We ran LDA on SrHCl (P4/nmm) and found that its unit cell volume (Z = 2) is 108.9 Å³ and its volume per atom is 18.15 Å³.
When Li5Sn (P6/mmm, no. 191) is calculated with r2SCAN, the volume of the conventional unit cell is 109.3 Å³, the number of formula units Z is 1 and the volume per atom is 18.21 Å³.
When WCrSi4 (P6422, no. 181) is calculated with r2SCAN, the cell volume (Z = 3) is 226.4 Å³.
When GeSi3C3Sn (R3m, no. 160) is calculated with OFR2, the cell volume (hexagonal axes) is 337.2 Å³ and the number of atoms in the cell is 24.
We ran GAM on Ba2As (I4/mmm) and found that its unit cell volume (12 atoms) is 496.9 Å³ and its volume per atom is 41.41 Å³.
We ran r2SCAN on Nb3AuAl3 (Cmcm) and found that its unit cell volume (Z = 4) is 475.7 Å³.
We ran r2SCAN on CuHg2GaTe2S2 (C2, no. 5) and found that its cell volume V (16 atoms) is 422.6 Å³ and its volume per atom is 26.41 Å³.
When KAlSeTe (I212121) is calculated with PBEsol, the cell volume V (16 atoms) is 510.8 Å³ and the volume per atom is 31.93 Å³.